r²SCAN predicts that MoGe2 [Pnma] has a total magnetic moment per atom of 0.00 μB/atom.

r²SCAN predicts that PtBS3 [No. 162] has a total magnetic moment per atom of 0.00 μB/atom.

r²SCAN predicts that wurtzite-stannite Cu2CdGeS4 has a total magnetic moment per atom of 0.00 μB/atom.

r2SCAN+rVV10 gives AgCrS2 [No. 227] a total magnetic moment per atom of 0.75 μB/atom.

GGA-PBE gives SnAs2S5 [No. 5] a total magnetic moment per atom of 0.00 μB/atom.

r²SCAN predicts that LuMoO4Cl [P-1] has a total magnetic moment per atom of 0.00 μB/atom.

r²SCAN predicts that CsPt2P2 [No. 139] has a total magnetic moment per atom of 0.00 μB/atom.

r²SCAN gives Na3PO4 [P-421c] a total magnetic moment per atom of 0.00 μB/atom.